Computed values

PBEsol run on LiIO3 (Pmn21) finished: volume of the unit cell (Z = 2) = 145.6 Å³, volume per atom = 14.56 Å³
r²SCAN run on CdPb3S3Se (R3m) finished: volume of the unit cell (hexagonal axes, Z = 3) = 614.2 Å³
r²SCAN run on La6TcO12 (R-3) finished: volume of the unit cell (hexagonal axes, 57 atoms) = 910.3 Å³
PET-OMAD-S (machine-learned potential) run on Ta2Ga (I4/mmm) finished: volume of the unit cell = 100.9 Å³, number of atoms in the cell = 6
HSE06 run on BaSrGa2F10 (C2) finished: volume of the unit cell = 466.5 Å³, number of formula units Z = 2
r²SCAN run on V4Fe4Bi3Sb (P-43m) finished: volume of the unit cell (12 atoms) = 200.8 Å³
PBEsol run on TiPt6Si4 (P-6m2) finished: volume of the unit cell (Z = 1) = 163.1 Å³
LDA run on ordered Ti0.5Zr0.5Ge (P-6m2) finished: volume of the unit cell = 68.39 Å³, number of atoms in the cell = 4
WC run on Mg3GaC (Pm-3m) finished: volume of the unit cell = 85.44 Å³, number of formula units Z = 1
r²SCAN run on MnCo8 (I4/mmm) finished: volume of the unit cell = 200.2 Å³, number of formula units Z = 2
PET-OMat-S (machine-learned potential) run on LaFeO3 (P-3m1) finished: volume of the unit cell = 134.7 Å³, number of atoms in the cell = 10
r²SCAN run on Mn2Co3Ga (Cmmm) finished: volume of the unit cell (24 atoms) = 283.2 Å³, volume per atom = 11.80 Å³
HSE06 run on orthorhombic CaTiO3 (Pnma) finished: volume of the unit cell (20 atoms) = 222.2 Å³
PBEsol run on Nb6CN2 (P312) finished: volume of the unit cell = 119.5 Å³, number of atoms in the cell = 9
r²SCAN run on Nb2BeB2 (P4/mbm) finished: volume of the unit cell (10 atoms) = 109.7 Å³
AM05 run on La2SnO2 (I4/mmm) finished: volume of the unit cell = 232.0 Å³, number of formula units Z = 2
PBEsol run on ordered In0.5Ga0.25Al0.25N (Pm) finished: volume of the unit cell (8 atoms) = 104.2 Å³
SevenNet-0 (machine-learned potential) run on TaMo7 (P4/mmm) finished: volume of the unit cell (8 atoms) = 129.5 Å³, volume per atom = 16.19 Å³
r²SCAN run on RuO2 (P4_2/mnm) finished: volume of the unit cell (6 atoms) = 62.88 Å³
PBEsol run on V2CSi (R-3m) finished: volume of the unit cell (hexagonal axes, Z = 3) = 135.1 Å³
r²SCAN run on Cs3RbSnO4 (P2_1/c) finished: volume of the unit cell (36 atoms) = 908.6 Å³
PET-OMat-S (machine-learned potential) run on In2AlGaSb4 (Pm) finished: volume of the unit cell (8 atoms) = 265.9 Å³
HSE06 run on LiGaSTe (Cc) finished: volume of the unit cell = 394.0 Å³, number of atoms in the cell = 16, volume per atom = 24.62 Å³
PET-OMat-S+D3(BJ) (machine-learned potential) run on HfMnRhGe (F-43m) finished: volume of the unit cell (16 atoms) = 227.5 Å³